1. open-framework silicon (Si24) [#63]: r2SCAN meta-GGA unit-cell volume (24 atoms) 520.9 Å³
2. tetragonal Y₃U₂Ru₄ [#139]: r2SCAN meta-GGA unit-cell volume (18 atoms) 355.1 Å³
3. orthorhombic VIrO₄ [#65]: DFT-LDA unit-cell volume (12 atoms) 119.5 Å³, volume per atom 9.962 Å³
4. rhombohedral Y₃AlN₄ [#166]: r2SCAN meta-GGA unit-cell volume (hexagonal axes, 24 atoms) 313.2 Å³
5. 3C-elemental silver: DFT-LDA unit-cell volume 64.80 Å³, number of atoms in the cell 4
6. LaRuNiAs2 [P4/nmm]: r2SCAN meta-GGA unit-cell volume (10 atoms) 176.1 Å³
7. defect pyrochlore RbFe₂F₆: r2SCAN+U unit-cell volume (Z = 4) 529.6 Å³
8. monoclinic aluminum monoselenide [#12]: r2SCAN+D3(BJ) unit-cell volume (8 atoms) 209.6 Å³, volume per atom 26.20 Å³
9. orthorhombic RbCuMnTeS [#20]: DFT (PBEsol) (remark: not the ground state) unit-cell volume 492.9 Å³, number of atoms in the cell 20, volume per atom 24.65 Å³
10. LiVP2Se6 [C2]: r2SCAN+rVV10 unit-cell volume (Z = 2) 455.2 Å³
11. orthorhombic LiMnP [#74]: r2SCAN meta-GGA unit-cell volume (Z = 8) 387.4 Å³
12. trigonal SrGeTeS₆ [#149]: r2SCAN meta-GGA unit-cell volume (Z = 1) 224.4 Å³
13. hexagonal Ti₂CSi [#194]: HISS unit-cell volume 100.0 Å³, number of atoms in the cell 8, volume per atom 12.50 Å³
14. trigonal Cu₁₈In₉Ga₈IrO₃₆ [#164]: r2SCANh unit-cell volume (Z = 1) 881.3 Å³
15. hexagonal Hf₃Nb₃CoSb₂ [#189]: DFT (PBEsol) unit-cell volume (9 atoms) 168.6 Å³
16. rhombohedral Ca₄MgGa₂ [#166]: r2SCAN meta-GGA unit-cell volume (hexagonal axes, 21 atoms) 601.9 Å³
17. beta-BaVSi₂O₇: r2SCAN+U unit-cell volume 571.6 Å³, number of atoms in the cell 44
18. zinc-blende Sn₀.₅Ge₀.₅: DFT (PBEsol) unit-cell volume (8 atoms) 230.5 Å³
19. rhombohedral Cd₆MnTe₇ [#160]: DFT (PBEsol) unit-cell volume (hexagonal axes) 1418 Å³, number of formula units Z 3, volume per atom 33.77 Å³
20. CsCl-type VMn: SevenNet-0 (machine-learned potential) unit-cell volume (Z = 1) 23.81 Å³
21. MgCdSSe [R3m]: PET-OMat-S+D3(BJ) (machine-learned potential) unit-cell volume (hexagonal axes, 12 atoms) 305.4 Å³
22. La2FeTiS6 [Fm-3m]: DFT-LDA unit-cell volume (Z = 4) 731.2 Å³, volume per atom 18.28 Å³
23. SrMg3Hf2Zr2Sb8 [C2/m]: r2SCAN meta-GGA unit-cell volume 863.0 Å³, number of atoms in the cell 32
24. monoclinic Y₂Ni₂Al₃Ga [#8]: HSE06 hybrid DFT unit-cell volume 281.0 Å³, number of formula units Z 2, volume per atom 17.56 Å³
25. Y4S3O3 [Pnc2]: MACE-MPA-0 (machine-learned potential) unit-cell volume 416.6 Å³, number of formula units Z 2
26. trigonal SrAgZn₂Si₂ [#164]: PET-OMat-S (machine-learned potential) unit-cell volume (6 atoms) 118.7 Å³
27. CsF5 [Imm2]: r2SCAN meta-GGA unit-cell volume 214.3 Å³, number of formula units Z 2
28. tetragonal B₂AsP [#115]: LAK unit-cell volume (4 atoms) 51.59 Å³
29. hexagonal Ho₃Mn₉Co₂B₄ [#191]: r2SCAN meta-GGA unit-cell volume 240.1 Å³, number of formula units Z 1, volume per atom 13.34 Å³
30. tetragonal Sr₅Bi₂OSe [#123]: WC unit-cell volume (Z = 1) 280.5 Å³
31. triclinic CoRuWTe₆ [#2]: r2SCAN+rVV10 unit-cell volume 1734 Å³, number of atoms in the cell 72
32. Fr2KYCl6 [Fm-3m]: PET-MAD-S 1.6 (machine-learned potential) unit-cell volume 1421 Å³, number of formula units Z 4, volume per atom 35.53 Å³